When NdBi2O4Br (P4/mmm) is calculated with DFT-r2SCAN, the vibrational entropy at 50 K is 30.4 J/(mol K), the vibrational entropy at 100 K is 82.4 J/(mol K), the vibrational entropy at 200 K is 168.8 J/(mol K), the vibrational entropy at 298 K is 232.8 J/(mol K), the vibrational entropy at 600 K is 361.6 J/(mol K) and the vibrational entropy at 1000 K is 460.8 J/(mol K). When bixbyite-type thulium sesquisulfide (Tm2S3) is calculated with DFT-r2SCAN, the vibrational entropy at 50 K is 18.5 J/(mol K), the vibrational entropy at 100 K is 54.0 J/(mol K), the vibrational entropy at 200 K is 116.0 J/(mol K), the vibrational entropy at 298 K is 160.0 J/(mol K), the vibrational entropy at 600 K is 243.5 J/(mol K) and the vibrational entropy at 1000 K is 306.5 J/(mol K). When monoclinic Ba2TaN3 (C2/c) is calculated with DFT-r2SCAN, the vibrational entropy at 50 K is 24.0 J/(mol K), the vibrational entropy at 100 K is 64.8 J/(mol K), the vibrational entropy at 200 K is 129.6 J/(mol K), the vibrational entropy at 298 K is 175.8 J/(mol K), the vibrational entropy at 600 K is 269.4 J/(mol K) and the vibrational entropy at 1000 K is 343.2 J/(mol K). When cubic Ba3Zn5In2O11 (F-43m) is calculated with DFT-r2SCAN, the vibrational entropy at 50 K is 50 J/(mol K), the vibrational entropy at 100 K is 162 J/(mol K), the vibrational entropy at 200 K is 368 J/(mol K), the vibrational entropy at 298 K is 529 J/(mol K), the vibrational entropy at 600 K is 861 J/(mol K) and the vibrational entropy at 1000 K is 1119 J/(mol K). We ran DFT-r2SCAN on monoclinic BaSrCuO3 (C2/m) and found that its vibrational entropy at 50 K is 12.0 J/(mol K), its vibrational entropy at 100 K is 44.4 J/(mol K), its vibrational entropy at 200 K is 108.6 J/(mol K), its vibrational entropy at 298 K is 157.8 J/(mol K), its vibrational entropy at 600 K is 254.4 J/(mol K) and its vibrational entropy at 1000 K is 329.4 J/(mol K). When cubic CuMgCr4Se8 (F-43m) is calculated with DFT-r2SCAN, the vibrational entropy at 50 K is 43 J/(mol K), the vibrational entropy at 100 K is 147 J/(mol K), the vibrational entropy at 200 K is 329 J/(mol K), the vibrational entropy at 298 K is 455 J/(mol K), the vibrational entropy at 600 K is 690 J/(mol K) and the vibrational entropy at 1000 K is 867 J/(mol K). We ran DFT-r2SCAN on rhombohedral AuRhS2 (R-3m) and found that its vibrational entropy at 50 K is 18.8 J/(mol K), its vibrational entropy at 100 K is 42.8 J/(mol K), its vibrational entropy at 200 K is 85.2 J/(mol K), its vibrational entropy at 298 K is 118.0 J/(mol K), its vibrational entropy at 600 K is 182.8 J/(mol K) and its vibrational entropy at 1000 K is 232.4 J/(mol K). When LiCdSb (F-43m) is calculated with r2SCAN+rVV10, the vibrational entropy at 50 K is 18.6 J/(mol K), the vibrational entropy at 100 K is 45.9 J/(mol K), the vibrational entropy at 200 K is 87.6 J/(mol K), the vibrational entropy at 298 K is 114.9 J/(mol K), the vibrational entropy at 600 K is 165.9 J/(mol K) and the vibrational entropy at 1000 K is 203.7 J/(mol K). We ran DFT-r2SCAN on trigonal BaZnO2 (barium zincate) (P3121) and found that its vibrational entropy at 50 K is 12.4 J/(mol K), its vibrational entropy at 100 K is 37.6 J/(mol K), its vibrational entropy at 200 K is 81.6 J/(mol K), its vibrational entropy at 298 K is 114.0 J/(mol K), its vibrational entropy at 600 K is 178.4 J/(mol K) and its vibrational entropy at 1000 K is 228.0 J/(mol K). We ran DFT-r2SCAN on rhombohedral Cs2B12Cl12 (cesium dodecachlorododecaborate) (R-3) and found that its vibrational entropy at 50 K is 117 J/(mol K), its vibrational entropy at 100 K is 255 J/(mol K), its vibrational entropy at 200 K is 463 J/(mol K), its vibrational entropy at 298 K is 624 J/(mol K), its vibrational entropy at 600 K is 980 J/(mol K) and its vibrational entropy at 1000 K is 1287 J/(mol K). When orthorhombic RuSb (Pnma) is calculated with DFT-r2SCAN, the vibrational entropy at 50 K is 7.4 J/(mol K), the vibrational entropy at 100 K is 24.4 J/(mol K), the vibrational entropy at 200 K is 52.2 J/(mol K), the vibrational entropy at 298 K is 70.8 J/(mol K), the vibrational entropy at 600 K is 104.8 J/(mol K) and the vibrational entropy at 1000 K is 130.0 J/(mol K). When tetragonal LaRu2Ge2 (I4/mmm) is calculated with DFT-r2SCAN, the vibrational entropy at 50 K is 16.5 J/(mol K), the vibrational entropy at 100 K is 55.5 J/(mol K), the vibrational entropy at 200 K is 121.0 J/(mol K), the vibrational entropy at 298 K is 166.5 J/(mol K), the vibrational entropy at 600 K is 250.5 J/(mol K) and the vibrational entropy at 1000 K is 313.5 J/(mol K). We ran r2SCAN+rVV10 on Ba2HBr2F (P-4m2) and found that its vibrational entropy at 50 K is 33.0 J/(mol K), its vibrational entropy at 100 K is 88.2 J/(mol K), its vibrational entropy at 200 K is 163.2 J/(mol K), its vibrational entropy at 298 K is 212.4 J/(mol K), its vibrational entropy at 600 K is 307.2 J/(mol K) and its vibrational entropy at 1000 K is 381.0 J/(mol K). When PuH2CP2O6 (C2/m) is calculated with DFT-r2SCAN, the vibrational entropy at 50 K is 13 J/(mol K), the vibrational entropy at 100 K is 47 J/(mol K), the vibrational entropy at 200 K is 115 J/(mol K), the vibrational entropy at 298 K is 174 J/(mol K), the vibrational entropy at 600 K is 318 J/(mol K) and the vibrational entropy at 1000 K is 446 J/(mol K). We ran DFT-r2SCAN on orthorhombic Ca2Al2O5 (dicalcium aluminate) (Fmmm) and found that its vibrational entropy at 50 K is 4.5 J/(mol K), its vibrational entropy at 100 K is 26.1 J/(mol K), its vibrational entropy at 200 K is 85.5 J/(mol K), its vibrational entropy at 298 K is 143.1 J/(mol K), its vibrational entropy at 600 K is 273.6 J/(mol K) and its vibrational entropy at 1000 K is 381.6 J/(mol K). When rhombohedral Mg2SeBr2 (R-3m) is calculated with r2SCAN+rVV10, the vibrational entropy at 50 K is 19.5 J/(mol K), the vibrational entropy at 100 K is 62.0 J/(mol K), the vibrational entropy at 200 K is 130.0 J/(mol K), the vibrational entropy at 298 K is 176.0 J/(mol K), the vibrational entropy at 600 K is 260.5 J/(mol K) and the vibrational entropy at 1000 K is 323.5 J/(mol K). When cubic BaSrCaSeO6 (F-43m) is calculated with DFT-r2SCAN, the vibrational entropy at 50 K is 20 J/(mol K), the vibrational entropy at 100 K is 67 J/(mol K), the vibrational entropy at 200 K is 154 J/(mol K), the vibrational entropy at 298 K is 225 J/(mol K), the vibrational entropy at 600 K is 377 J/(mol K) and the vibrational entropy at 1000 K is 499 J/(mol K). When La2NiMnO6 (P21/c) is calculated with r2SCAN+U, the vibrational entropy at 50 K is 13 J/(mol K), the vibrational entropy at 100 K is 51 J/(mol K), the vibrational entropy at 200 K is 136 J/(mol K), the vibrational entropy at 298 K is 208 J/(mol K), the vibrational entropy at 600 K is 362 J/(mol K) and the vibrational entropy at 1000 K is 484 J/(mol K). When triclinic MnGa2SeS3 (P1) is calculated with DFT-r2SCAN, the vibrational entropy at 50 K is 23.8 J/(mol K), the vibrational entropy at 100 K is 70.7 J/(mol K), the vibrational entropy at 200 K is 153.3 J/(mol K), the vibrational entropy at 298 K is 213.5 J/(mol K), the vibrational entropy at 600 K is 329.7 J/(mol K) and the vibrational entropy at 1000 K is 417.2 J/(mol K). We ran DFT-r2SCAN on monoclinic ZrNF (zirconium nitride fluoride) (P21/c) and found that its vibrational entropy at 50 K is 2.7 J/(mol K), its vibrational entropy at 100 K is 12.9 J/(mol K), its vibrational entropy at 200 K is 37.5 J/(mol K), its vibrational entropy at 298 K is 58.5 J/(mol K), its vibrational entropy at 600 K is 103.5 J/(mol K) and its vibrational entropy at 1000 K is 140.1 J/(mol K). When Na2CaVO(PO4)2 (Pnma) is calculated with r2SCAN+U, the vibrational entropy at 50 K is 12 J/(mol K), the vibrational entropy at 100 K is 58 J/(mol K), the vibrational entropy at 200 K is 168 J/(mol K), the vibrational entropy at 298 K is 261 J/(mol K), the vibrational entropy at 600 K is 468 J/(mol K) and the vibrational entropy at 1000 K is 645 J/(mol K). When P4O10 (trigonal, R3c) is measured, the standard entropy is 229 J/(mol K) (298 K). We ran DFT-r2SCAN on O-form phosphorus(V) oxide (P2O5) and found that its vibrational entropy at 50 K is 8.4 J/(mol K), its vibrational entropy at 100 K is 28.0 J/(mol K), its vibrational entropy at 200 K is 69.3 J/(mol K), its vibrational entropy at 298 K is 105.0 J/(mol K), its vibrational entropy at 600 K is 192.5 J/(mol K) and its vibrational entropy at 1000 K is 271.6 J/(mol K). When RbV(HPO3)2 (Cmc21) is calculated with r2SCAN+U, the vibrational entropy at 50 K is 20 J/(mol K), the vibrational entropy at 100 K is 64 J/(mol K), the vibrational entropy at 200 K is 143 J/(mol K), the vibrational entropy at 298 K is 209 J/(mol K), the vibrational entropy at 600 K is 358 J/(mol K) and the vibrational entropy at 1000 K is 488 J/(mol K). We ran DFT-r2SCAN on tetragonal CuHg2BSe4 (I-4) and found that its vibrational entropy at 50 K is 64.8 J/(mol K), its vibrational entropy at 100 K is 138.4 J/(mol K), its vibrational entropy at 200 K is 244.0 J/(mol K), its vibrational entropy at 298 K is 314.4 J/(mol K), its vibrational entropy at 600 K is 447.2 J/(mol K) and its vibrational entropy at 1000 K is 548.0 J/(mol K). We ran r2SCAN+rVV10 on La3BiS6 (R-3) and found that its vibrational entropy at 50 K is 48 J/(mol K), its vibrational entropy at 100 K is 130 J/(mol K), its vibrational entropy at 200 K is 264 J/(mol K), its vibrational entropy at 298 K is 355 J/(mol K), its vibrational entropy at 600 K is 523 J/(mol K) and its vibrational entropy at 1000 K is 650 J/(mol K). When triclinic Sn2H3CPO3Cl2 (P-1) is calculated with r2SCAN+rVV10, the vibrational entropy at 50 K is 42 J/(mol K), the vibrational entropy at 100 K is 104 J/(mol K), the vibrational entropy at 200 K is 202 J/(mol K), the vibrational entropy at 298 K is 274 J/(mol K), the vibrational entropy at 600 K is 425 J/(mol K) and the vibrational entropy at 1000 K is 553 J/(mol K). We ran DFT-r2SCAN on Ta3Cr3N (Fd-3m) and found that its vibrational entropy at 50 K is 11.2 J/(mol K), its vibrational entropy at 100 K is 50.4 J/(mol K), its vibrational entropy at 200 K is 127.4 J/(mol K), its vibrational entropy at 298 K is 184.8 J/(mol K), its vibrational entropy at 600 K is 297.5 J/(mol K) and its vibrational entropy at 1000 K is 385.0 J/(mol K). We ran DFT-r2SCAN on tetragonal NaLi3(NH2)4 (I-4) and found that its vibrational entropy at 50 K is 14 J/(mol K), its vibrational entropy at 100 K is 51 J/(mol K), its vibrational entropy at 200 K is 141 J/(mol K), its vibrational entropy at 298 K is 222 J/(mol K), its vibrational entropy at 600 K is 406 J/(mol K) and its vibrational entropy at 1000 K is 563 J/(mol K). When β′-AgZn is calculated with DFT-r2SCAN, the vibrational entropy at 50 K is 14.6 J/(mol K), the vibrational entropy at 100 K is 37.0 J/(mol K), the vibrational entropy at 200 K is 67.6 J/(mol K), the vibrational entropy at 298 K is 86.6 J/(mol K), the vibrational entropy at 600 K is 121.0 J/(mol K) and the vibrational entropy at 1000 K is 146.4 J/(mol K). When monoclinic PtSnS4 (C2/m) is calculated with r2SCAN+rVV10, the vibrational entropy at 50 K is 13.8 J/(mol K), the vibrational entropy at 100 K is 43.8 J/(mol K), the vibrational entropy at 200 K is 108.6 J/(mol K), the vibrational entropy at 298 K is 158.4 J/(mol K), the vibrational entropy at 600 K is 256.2 J/(mol K) and the vibrational entropy at 1000 K is 331.2 J/(mol K). When iseite (Mn2Mo3O8) is calculated with r2SCAN+U, the vibrational entropy at 50 K is 10 J/(mol K), the vibrational entropy at 100 K is 46 J/(mol K), the vibrational entropy at 200 K is 138 J/(mol K), the vibrational entropy at 298 K is 224 J/(mol K), the vibrational entropy at 600 K is 415 J/(mol K) and the vibrational entropy at 1000 K is 572 J/(mol K). When EuBi2O4Cl (P4/mmm) is calculated with DFT-r2SCAN, the vibrational entropy at 50 K is 24.8 J/(mol K), the vibrational entropy at 100 K is 72.8 J/(mol K), the vibrational entropy at 200 K is 157.6 J/(mol K), the vibrational entropy at 298 K is 221.6 J/(mol K), the vibrational entropy at 600 K is 349.6 J/(mol K) and the vibrational entropy at 1000 K is 448.8 J/(mol K).